Calculated properties

formula & symmetry & method & result \\
\hline
AgCuZnSiTe₃Se & No. 1 & r²SCAN+D4 & unit cell volume 211.1 Å³; number of formula units Z 1; volume per atom 26.38 Å³ \\
HfTi3N4 & P-6m2 & MACE-MPA-0 (machine-learned potential) & unit cell volume 80.34 Å³; number of formula units Z 1 \\
Li2ZnSi & P63/mmc & r2SCAN meta-GGA & unit cell volume 124.9 Å³; number of atoms in the cell 8 \\
MgBe₅N₄ & No. 160 & r2SCAN meta-GGA & unit cell volume (hexagonal axes) 216.6 Å³; number of formula units Z 3 \\